Simulation summary

- MgCd₂Se₂S (Cmc2₁), neutral cadmium vacancy, Cd-rich: r²SCAN+rVV10 change of net moment 0.0 μB
- orthorhombic silicon disulfide, neutral silicon vacancy, Si-rich: r²SCAN+rVV10 change of net moment 0.0 μB
- magnesium metasilicate (MgSiO₃) (Pbca), neutral silicon vacancy, 8c site (0.05, 0.73, 0.66), under Si-rich conditions: DFT (r2SCAN) change of net moment 0.0 μB
- hafnium triselenide (HfSe₃) (P2₁/m), neutral hafnium vacancy, Hf-rich: r²SCAN+rVV10 (remark: ends as Se on Hf's site beside a vacancy of Se) change of net moment 0.0 μB
- Ruddlesden-Popper strontium orthostannate (I4/mmm), neutral strontium vacancy, Sr-rich: DFT (r2SCAN) change of net moment 0.0 μB